DFT results

With DFT-HSE06, we obtain for L12 Co3V (biaxial ε_∥ = +2.4%, (001) plane) a calculated E_g of 0.0 eV.
With DFT-HSE06, we obtain for orthorhombic Fe5CaO7 (space group Cmcm, No. 63) a calculated E_g of 1.7 eV.
With DFT-HSE06, we obtain for monoclinic ClO2SbF6 (space group P2/c, No. 13) a calculated E_g of 4.1 eV.
With DFT-HSE06, we obtain for monoclinic NbTaSiTe4 (space group P21/c, No. 14) a calculated E_g of 0.4 eV.
With DFT-r2SCAN, we obtain for tetragonal CuMoZr2 (space group P4/mmm, No. 123) a calculated E_g of 0.0 eV.
Calculations on monoclinic Ag6SeS2 (space group C2/m, No. 12) with DFT-r2SCAN yield a calculated E_g of 0.2 eV.
Calculations on trigonal Zn2CuLi4Ge2C6 (space group P-3m1, No. 164) with DFT-r2SCAN yield a calculated E_g of 0.0 eV.
With DFT-HSE06, we obtain for triclinic FeCl3F4 (space group P-1, No. 2) a calculated E_g of 0.0 eV.
Calculations on a tetragonal Ir3Hf2Mg(110) slab (space group P4/mmm, No. 123) (8.9 Å thick film) with mBEEF yield a calculated E_g of 0.0 eV.
Calculations on trigonal ZnIrKH6 (space group P312, No. 149) with DFT-HSE06 yield a calculated E_g of 3.8 eV.
With DFT-HSE06, we obtain for trigonal Mg2PbSnSe2Te2 (space group P3m1, No. 156) ((0001) plane strained biaxially by -3%, remaining dimensions unchanged) a calculated E_g of 1.2 eV.
Calculations on orthorhombic Cu2AgAsS4 (space group Pmn21, No. 31) with HSE06+D3 yield a calculated E_g of 1.7 eV.